Compound, Symmetry, Case, Functional, Remark, Result
GaCdON, "Pca2₁, orthorhombic", Li_Cd center, r2SCAN with HSE06 band edges, -, zero-phonon transition energy for electron capture by the q = 0 defect 0.83 eV; mean energy of the phonons coupled to electron capture by a center of charge 0 49 meV; classical barrier for nonradiative electron capture in the 0 charge state 0.01 eV
Be₂PN₃, "Cmc2₁, orthorhombic", "S_N center, site 8b at 0.16 0.17 0.38", r2SCAN with HSE06 band edges, -, "zero-phonon line energy E_ZPL for capture of a hole by the defect with charge 0 5.08 eV; relaxation energy for hole capture in charge state 0 1.80 eV; mean phonon energy of the q → q + 1 hole-capture transition with q = 0 82 meV; lower bound on the Huang–Rhys factor S for hole capture in charge state 0 22.0; classical energy barrier for hole capture by multiphonon emission at charge 0 1.50 eV; free-to-bound emission peak (radiative hole capture, initial q = 0) 3.29 eV"
beta-Ga₂O₃, "C2/m, monoclinic", "Mg_Ga center, site 4i at 0.34 0 0.19", r2SCAN with HSE06 band edges, further charges may be stable, "zero-phonon transition energy for electron capture by the q = 0 defect 2.90 eV; Franck–Condon shift for electron capture at charge 0 1.11 eV; mean energy of the phonons coupled to electron capture by a center of charge 0 55 meV; HR factor S, lower limit (e⁻ capture, charge state 0) 20.3; classical barrier for nonradiative electron capture in the 0 charge state 0.72 eV; PL peak position for radiative electron capture by the 0 charge state 1.79 eV"
MgTi₂O₁₀P₂, "P2₁/c, monoclinic", Mgᵢ center, r2SCAN with HSE06 band edges, further charges may be stable, "zero-phonon line energy E_ZPL for capture of a hole by the defect with charge +1 3.41 eV; relaxation energy for hole capture in charge state +1 0.64 eV; mean phonon energy of the q → q + 1 hole-capture transition with q = +1 105 meV; lower bound on the Huang–Rhys factor S for hole capture in charge state +1 6.1; classical energy barrier for hole capture by multiphonon emission at charge +1 2.98 eV; free-to-bound emission peak (radiative hole capture, initial q = +1) 2.77 eV"
GeS₂, "I4̄2d, tetragonal", Geᵢ center, r2SCAN with HSE06 band edges, -, "zero-phonon line energy E_ZPL for capture of a hole by the defect with charge -2 2.57 eV; relaxation energy for hole capture in charge state -2 0.55 eV; mean phonon energy of the q → q + 1 hole-capture transition with q = -2 23 meV; lower bound on the Huang–Rhys factor S for hole capture in charge state -2 24.3; classical energy barrier for hole capture by multiphonon emission at charge -2 1.84 eV; free-to-bound emission peak (radiative hole capture, initial q = -2) 2.01 eV"
Cu₂BaO₂, "I4₁/amd, tetragonal", N_O center, r2SCAN with HSE06 band edges, -, "zero-phonon line energy E_ZPL for capture of a hole by the defect with charge -1 1.49 eV; relaxation energy for hole capture in charge state -1 0.36 eV; mean phonon energy of the q → q + 1 hole-capture transition with q = -1 50 meV; lower bound on the Huang–Rhys factor S for hole capture in charge state -1 7.3; classical energy barrier for hole capture by multiphonon emission at charge -1 0.87 eV; free-to-bound emission peak (radiative hole capture, initial q = -1) 1.13 eV"
ordered Sr₀.₂₅Ca₀.₇₅HfO₃, "Pm, monoclinic", "V_Ca center, site 1b at 0.5 0.5 0.41", r2SCAN with HSE06 band edges, -, "zero-phonon transition energy for electron capture by the q = -1 defect 4.73 eV; Franck–Condon shift for electron capture at charge -1 1.27 eV; mean energy of the phonons coupled to electron capture by a center of charge -1 51 meV; HR factor S, lower limit (e⁻ capture, charge state -1) 24.9; classical barrier for nonradiative electron capture in the -1 charge state 2.36 eV; PL peak position for radiative electron capture by the -1 charge state 3.46 eV"
Al₇BN₈, "Cm, monoclinic", "Cr_Al center, site 4b at 0.34 0.24 0.17", HSE06, -, zero-phonon transition energy for electron capture by the q = +1 defect 2.91 eV; mean energy of the phonons coupled to electron capture by a center of charge +1 86 meV
CaAlO₄B, "Ccc2, orthorhombic", Si_B center, r2SCAN with HSE06 band edges, further charges may be stable, "zero-phonon line energy E_ZPL for capture of a hole by the defect with charge -1 4.98 eV; relaxation energy for hole capture in charge state -1 1.35 eV; mean phonon energy of the q → q + 1 hole-capture transition with q = -1 76 meV; lower bound on the Huang–Rhys factor S for hole capture in charge state -1 17.7; classical energy barrier for hole capture by multiphonon emission at charge -1 2.44 eV; free-to-bound emission peak (radiative hole capture, initial q = -1) 3.63 eV"
B3 MgTe, -, Fe_Mg center, r2SCAN+rVV10 with HSE06 band edges, -, "zero-phonon transition energy for electron capture by the q = +1 defect 2.46 eV; Franck–Condon shift for electron capture at charge +1 0.27 eV; mean energy of the phonons coupled to electron capture by a center of charge +1 28 meV; HR factor S, lower limit (e⁻ capture, charge state +1) 9.6; classical barrier for nonradiative electron capture in the +1 charge state 4.44 eV; PL peak position for radiative electron capture by the +1 charge state 2.19 eV"
TiSe₂O₆, "P2₁/c, monoclinic", Liᵢ center, r2SCAN with HSE06 band edges, further charges may be stable, "zero-phonon line energy E_ZPL for capture of a hole by the defect with charge 0 3.40 eV; relaxation energy for hole capture in charge state 0 0.79 eV; mean phonon energy of the q → q + 1 hole-capture transition with q = 0 88 meV; lower bound on the Huang–Rhys factor S for hole capture in charge state 0 8.9; classical energy barrier for hole capture by multiphonon emission at charge 0 2.17 eV; free-to-bound emission peak (radiative hole capture, initial q = 0) 2.62 eV"
BaMo4O8(PO4)2, I-42m, "Cl on O's site, site 8i at 0.14 0.14 0.22", r2SCAN with HSE06 band edges, further charges may be stable, "zero-phonon transition energy for electron capture by the q = +1 defect 2.02 eV; Franck–Condon shift for electron capture at charge +1 0.68 eV; mean energy of the phonons coupled to electron capture by a center of charge +1 81 meV; HR factor S, lower limit (e⁻ capture, charge state +1) 8.5; classical barrier for nonradiative electron capture in the +1 charge state 0.66 eV; PL peak position for radiative electron capture by the +1 charge state 1.34 eV"